DFT results

CInLaTi2 [P4/mmm, no. 123] was studied in SCAN+rVV10 (remark: doubtful: the cells may be in different spin or electronic states, so their differences needn't come from the stated change), where its N(E) within ~0.2 eV of EF equals 0.693 states/eV per atom.
Within PBEsol, Ni6ZnIn [P-6m2] (spins ferromagnetic) is found to have a N(E) within ~0.2 eV of EF of 1.147 states/eV per atom, an electron spin polarization in an energy window around EF of -52.61 % and a largest atomic spin magnetic moment of 0.301 μ_B.
Within SCAN, FeNiSi2 [P4/mmm, no. 123] is found to have a N(E) within ~0.2 eV of EF of 0.259 states/eV per atom, a mean Fermi speed of 6.287 10⁵ m/s, an electron spin polarization in an energy window around EF of -3.34 % and a largest atomic spin magnetic moment of 1.330 μ_B.
Within TASK, Y3Ni2Cu [P4/mmm] is found to have a N(E) within ~0.2 eV of EF of 0.608 states/eV per atom.